Simulation summary

Cd2Mg5Te7 (R3m) by PBEsol => volume of the conventional unit cell (hexagonal axes, 42 atoms) 1411 Å³
TiNb2N3 (Immm) by r2SCAN => volume of the conventional unit cell 123.9 Å³, number of formula units Z 2
MnCr2Se4 (P-1) by PBEsol => volume of the conventional unit cell 129.4 Å³, number of atoms in the cell 7
PtVO4 (I4_1md) by r2SCAN => volume of the conventional unit cell 248.4 Å³, number of atoms in the cell 24
MnFeCo3Ni3 (P-4m2) by PBEsol => volume of the conventional unit cell (8 atoms) 85.14 Å³
Mo2PtAg (Pmm2) by PET-OMat-S (machine-learned potential) => volume of the conventional unit cell 63.23 Å³, number of formula units Z 1
V2AgGa (P2_1/m) by r2SCAN+D3(BJ) => volume of the conventional unit cell 115.5 Å³, number of formula units Z 2, volume per atom 14.44 Å³
scandium antimonide (P6_3/mmc) by SevenNet-l3i5 (machine-learned potential) => volume of the conventional unit cell (8 atoms) 206.4 Å³, volume per atom 25.80 Å³